compound  space group  system  theory  result
SrGeOS  Pbcm  600 K  r²SCAN  median free path (heat carriers) 18 nm; median speed (heat carriers) 2.2 km/s; median lifetime (heat carriers) 6.8 ps
C18H20Cu2I2N2O4S2  P-1  -  r2SCAN+rVV10  mean Bader charge (N) -1.28 e; mean Bader charge (H) 0.07 e; mean Bader charge (Cu) 0.39 e; mean Bader charge (C) 0.34 e; mean Bader charge (O) -1.21 e; mean Bader charge (S) -0.03 e
Rh5BaAs3  Cmcm  -  r²SCAN  density 9.09 g/cm³; energy above competing phases 14 meV/atom; cohesive energy 4.89 eV/atom; states at Fermi level 0.45 per eV per atom
Zr2Mn5B4  Fmmm  -  r²SCAN  nearest neighbours (Mn–B) 1.98 Å; nearest neighbours (Zr–B) 2.65 Å